Computed values

DFT-HSE06 gives C1 Hf1 N1 Ti1 (R3m) (at 7.5 gigapascals) a V/N of 10.6 Å3/atom.
DFT (LDA) predicts that the (100) surface of Pd2Te2SeS (P21) (6.1 Å film) has a surface electron affinity (EA) of 4.75 eV.
r²SCAN+rVV10 predicts that BaSrPt intermetallic (P3m1) has a CIE L* of 68, a redness (a*) of 7, a b* of 22 and a C*_ab of 23.
r²SCAN+rVV10 predicts that C40H24S2 (P-1) has an electric field gradient V_zz at S of 16.3 ×10²¹ V/m², an asymmetry parameter of the electric field gradient at S of 0.48, a magnitude of the S quadrupole coupling constant of 27.3 MHz and a highest nuclear quadrupole resonance frequency of sulfur of 14.2 MHz.